Formula	Symmetry	System	Functional	Result
Cs2NiFeO4	Cm	double counting: following, kelvin: 600	PBEsol+DMFT at 600 K, paramagnetic	Eg (DMFT, paramagnetic) 3.2 eV; largest long-lived local moment of the paramagnet along a single axis from dynamical mean-field theory 4.5 Bohr magnetons; largest instantaneous local magnetic moment along one axis from DMFT 4.55 Bohr magnetons
TiNbFe4	F-43m	double counting: fixed, kelvin: 600	PBEsol+DMFT at 600 K with a fixed double counting, paramagnetic	Eg (DMFT, paramagnetic) 0.0 eV; m*/m_DFT from DMFT 1.9; coefficient of the T-linear electronic heat capacity per formula unit in DMFT 53.1 mJ/(mol K²); largest long-lived local moment of the paramagnet along a single axis from dynamical mean-field theory 0.8 Bohr magnetons; largest instantaneous local magnetic moment along one axis from DMFT 1.98 Bohr magnetons
K2NiF4-type Sr2CoO4	-	double counting: following, kelvin: 600	PBEsol+DMFT at 600 K, paramagnetic	Eg (DMFT, paramagnetic) 0.0 eV; largest long-lived local moment of the paramagnet along a single axis from dynamical mean-field theory 1.5 Bohr magnetons; largest instantaneous local magnetic moment along one axis from DMFT 1.90 Bohr magnetons
NiCoSe2	P-4m2	double counting: fixed, kelvin: 600	PBEsol+DMFT at 600 K with a fixed double counting, paramagnetic	Eg (DMFT, paramagnetic) 0.0 eV; m*/m_DFT from DMFT 2.4; coefficient of the T-linear electronic heat capacity per formula unit in DMFT 27.7 mJ/(mol K²); largest long-lived local moment of the paramagnet along a single axis from dynamical mean-field theory 1.3 Bohr magnetons; largest instantaneous local magnetic moment along one axis from DMFT 1.88 Bohr magnetons
KCo2Se2	I4/mmm	double counting: fixed, kelvin: 600	PBEsol+DMFT at 600 K with a fixed double counting, paramagnetic	Eg (DMFT, paramagnetic) 0.0 eV; m*/m_DFT from DMFT 4.9; coefficient of the T-linear electronic heat capacity per formula unit in DMFT 92.7 mJ/(mol K²); largest long-lived local moment of the paramagnet along a single axis from dynamical mean-field theory 1.7 Bohr magnetons; largest instantaneous local magnetic moment along one axis from DMFT 1.95 Bohr magnetons
SrLaNi10	P6/mmm	double counting: fixed, kelvin: 600	PBEsol+DMFT at 600 K with a fixed double counting, paramagnetic	Eg (DMFT, paramagnetic) 0.0 eV; m*/m_DFT from DMFT 1.8; coefficient of the T-linear electronic heat capacity per formula unit in DMFT 83.0 mJ/(mol K²); largest long-lived local moment of the paramagnet along a single axis from dynamical mean-field theory 0.3 Bohr magnetons; largest instantaneous local magnetic moment along one axis from DMFT 1.02 Bohr magnetons
spinel CdMn2O4	-	double counting: following, kelvin: 600	PBEsol+DMFT at 600 K, paramagnetic	Eg (DMFT, paramagnetic) 2.1 eV; largest long-lived local moment of the paramagnet along a single axis from dynamical mean-field theory 3.9 Bohr magnetons; largest instantaneous local magnetic moment along one axis from DMFT 3.99 Bohr magnetons
Ru2FeGa	Fm-3m	double counting: fixed, kelvin: 600	PBEsol+DMFT at 600 K with a fixed double counting, paramagnetic	Eg (DMFT, paramagnetic) 0.0 eV; largest long-lived local moment of the paramagnet along a single axis from dynamical mean-field theory 2.6 Bohr magnetons; largest instantaneous local magnetic moment along one axis from DMFT 2.81 Bohr magnetons
LaNi8	R-3m	double counting: fixed, kelvin: 600	PBEsol+DMFT at 600 K with a fixed double counting, paramagnetic	Eg (DMFT, paramagnetic) 0.0 eV; m*/m_DFT from DMFT 2.2; coefficient of the T-linear electronic heat capacity per formula unit in DMFT 75.3 mJ/(mol K²); largest long-lived local moment of the paramagnet along a single axis from dynamical mean-field theory 0.6 Bohr magnetons; largest instantaneous local magnetic moment along one axis from DMFT 1.05 Bohr magnetons
spinel LiNi2O4	-	double counting: fixed, kelvin: 600	PBEsol+DMFT at 600 K with a fixed double counting, paramagnetic	Eg (DMFT, paramagnetic) 0.0 eV; m*/m_DFT from DMFT 1.7; coefficient of the T-linear electronic heat capacity per formula unit in DMFT 34.2 mJ/(mol K²); largest long-lived local moment of the paramagnet along a single axis from dynamical mean-field theory 0.5 Bohr magnetons; largest instantaneous local magnetic moment along one axis from DMFT 1.27 Bohr magnetons
KBaCo4P4	Cmmm	-	PBEsol+DMFT at 600 K with a fixed double counting, paramagnetic	Eg (DMFT, paramagnetic) 0.0 eV; m*/m_DFT from DMFT 1.4; coefficient of the T-linear electronic heat capacity per formula unit in DMFT 32.0 mJ/(mol K²); largest instantaneous local magnetic moment along one axis from DMFT 1.40 Bohr magnetons; largest long-lived local moment of the paramagnet along a single axis from dynamical mean-field theory 0.2 Bohr magnetons
YFeCoGe2	I-4m2	double counting: fixed, kelvin: 600	PBEsol+DMFT at 600 K with a fixed double counting, paramagnetic	Eg (DMFT, paramagnetic) 0.0 eV; m*/m_DFT from DMFT 2.1; coefficient of the T-linear electronic heat capacity per formula unit in DMFT 25.3 mJ/(mol K²); largest long-lived local moment of the paramagnet along a single axis from dynamical mean-field theory 1.2 Bohr magnetons; largest instantaneous local magnetic moment along one axis from DMFT 2.08 Bohr magnetons
Cu2MgO4	Fd-3m	double counting: following, kelvin: 600	PBEsol+DMFT at 600 K with no U on the anions, paramagnetic	Eg (DMFT, paramagnetic) 0.0 eV; m*/m_DFT from DMFT 1.5; coefficient of the T-linear electronic heat capacity per formula unit in DMFT 28.8 mJ/(mol K²); largest long-lived local moment of the paramagnet along a single axis from dynamical mean-field theory 0.3 Bohr magnetons; largest instantaneous local magnetic moment along one axis from DMFT 0.91 Bohr magnetons